Simulation summary

| Compound | Symmetry | System | Functional | Remark | Result | lab value |
|---|---|---|---|---|---|---|
| tetragonal Mg2 Se4 Sn1 | I-4 | - | r2SCAN+rVV10 | - | magnetic moment per atom 0.00 μB/atom | - |
| hexagonal B7 Nb4 | P-6m2 | - | r2SCAN, for the best-conducting or the mean polarisation | - | lowest plasmon resonance energy (max-conductivity or avg. polarization) 23.08 eV | - |
| rhombohedral ordered AlP0.5As0.5(11-20) | R3m | t_film = 9.9 Å | PBE | - | surface ionization energy 5.47 eV | - |
| triclinic CmWO3N | P1 | - | r2SCAN+rVV10 | - | ρ_calc 10.35 g cm⁻³; formation energy ΔE_cp relative to the most competing phases 21 meV/atom; cohesive energy (E_coh) 6.80 eV atom⁻¹ | - |
| tetragonal Be2 Ge1 Se4 | I-4 | - | r2SCAN+rVV10, with polar phonons by Feynman's polaron | - | Fröhlich polaron mass for electrons 0.443 mₑ | - |
| MoVC2 | P-3m1 | - | PBE | - | N(E) within ~0.2 eV of E_F 0.730 states/eV per atom; average Fermi velocity 3.107 10⁵ m/s | - |
| monoclinic O2 Si1 | Cc | under 3 GPa | PBEsol | - | polycrystalline shear modulus in the Voigt-Reuss-Hill approximation 14.03 GPa; Young's modulus (Voigt–Reuss–Hill average) 36.88 GPa; Poisson's ratio (Voigt–Reuss–Hill average) 0.314; polycrystalline longitudinal sound velocity 4.590 km/s; isotropic aggregate V_S 2.389 km/s | O2 Si1 (amorphous) at ambient pressure: Poisson's ratio 0.17, longitudinal speed of sound 5968 m/s (293 K); O2 Si1 (amorphous, fused quartz) at ambient pressure: shear modulus 31.2 GPa (298 K), transverse speed of sound 3764 m/s; O2 Si1 (amorphous, silica glass) at ambient pressure: Young's modulus 69 GPa (fibre) |
| rhombohedral Ba3 Bi1 N1 | R3m | - | r2SCAN+rVV10 | - | formation energy -1.03 eV atom⁻¹ | - |
| MoAl2 | P6/mmm | - | PET-OMat-S (machine-learned potential) | without LO-TO splitting | highest Γ-point phonon frequency 408 cm⁻¹ | - |
| orthorhombic B1 C1 Pu1 | Cmcm | - | PBE | - | formation energy -0.27 eV atom⁻¹ | - |
| rhombohedral S1 Se1 W1 | R3m | sheet, 3-layer stack | PET-OMAD-S+D3(BJ) (machine-learned potential) | - | energy of cleavage 0.97 J/m² | - |
| AgCuIn2 | P3m1 | - | SevenNet-0 (machine-learned potential) | - | wavenumber of the lowest-lying optical phonon at the Brillouin zone centre (negative if imaginary) 33.27 cm⁻¹ | - |